Formula & Space group & Method & Result \\
\hline
Mo2V2Nb & No. 166 & r2SCAN & E_hull 32 meV/atom; cohesive energy of the solid 5.50 eV per atom; Fermi-level density of states 0.76 per eV per atom; band-structure Sommerfeld coefficient γ_band 8.95 mJ/(mol K²); theoretical density 8.50 g cm⁻³ \\
Sn3AlSr & No. 107 & r2SCAN & E_hull 102 meV/atom; cohesive energy of the solid 3.29 eV per atom; Fermi-level density of states 0.32 per eV per atom; band-structure Sommerfeld coefficient γ_band 3.80 mJ/(mol K²); theoretical density 5.45 g cm⁻³; formation energy with SOC -0.260 eV per atom \\
In4La5Sr & No. 123 & r2SCAN & E_hull 90 meV/atom; cohesive energy of the solid 3.58 eV per atom; Fermi-level density of states 0.48 per eV per atom; band-structure Sommerfeld coefficient γ_band 11.3 mJ/(mol K²); theoretical density 5.94 g cm⁻³ \\
Nb2TiSi2 & No. 127 & r2SCAN & E_hull 0.0 meV/atom; cohesive energy of the solid 6.19 eV per atom; Fermi-level density of states 0.24 per eV per atom; band-structure Sommerfeld coefficient γ_band 2.85 mJ/(mol K²); theoretical density 6.20 g cm⁻³ \\
SnNi6Co & No. 187 & r2SCAN & E_hull 85 meV/atom; cohesive energy of the solid 4.48 eV per atom; Fermi-level density of states 1.08 per eV per atom; band-structure Sommerfeld coefficient γ_band 20.32 mJ/(mol K²); theoretical density 9.45 g cm⁻³; formation energy with SOC 0.011 eV per atom \\
Ir5NiSc6 & No. 65 & r2SCAN & E_hull 4 meV/atom; cohesive energy of the solid 6.39 eV per atom; Fermi-level density of states 0.31 per eV per atom; band-structure Sommerfeld coefficient γ_band 8.9 mJ/(mol K²); theoretical density 10.85 g cm⁻³; formation energy with SOC -1.003 eV per atom \\
GaAu2BaGe & No. 119 & r2SCAN & E_hull 38 meV/atom; cohesive energy of the solid 3.67 eV per atom; Fermi-level density of states 0.44 per eV per atom; band-structure Sommerfeld coefficient γ_band 5.15 mJ/(mol K²); theoretical density 9.63 g cm⁻³; formation energy with SOC -0.572 eV per atom \\
Ca2NiRhGa & Imm2 & r2SCAN & E_hull 3 meV/atom; cohesive energy of the solid 3.92 eV per atom; Fermi-level density of states 0.50 per eV per atom; band-structure Sommerfeld coefficient γ_band 5.85 mJ/(mol K²); theoretical density 5.25 g cm⁻³ \\